r2SCAN meta-GGA predicts that CeEr3S6 (space group P21/m) (at 300 K) has a lattice thermal conductivity of 3.4 W/(m K), an isotopically pure lattice thermal conductivity of 3.5 W/(m K), a lattice thermal conductivity in 100 nm grains of 2.3 W/(m K), a lattice thermal diffusivity of 2.1 mm²/s, an isochoric heat capacity of 1.65 MJ/(m³ K) and a heat capacity weighted anharmonic linewidth percent of frequency of 1.7.
r2SCAN+rVV10 predicts that BaBi2O4 (space group C2/m) (at 300 K) has a lattice thermal conductivity of 2.4 W/(m K), an isotopically pure lattice thermal conductivity of 2.4 W/(m K), a lattice thermal conductivity in 100 nm grains of 2.0 W/(m K), a lattice thermal diffusivity of 1.3 mm²/s, an isochoric heat capacity of 1.88 MJ/(m³ K) and a heat capacity weighted anharmonic linewidth percent of frequency of 3.7.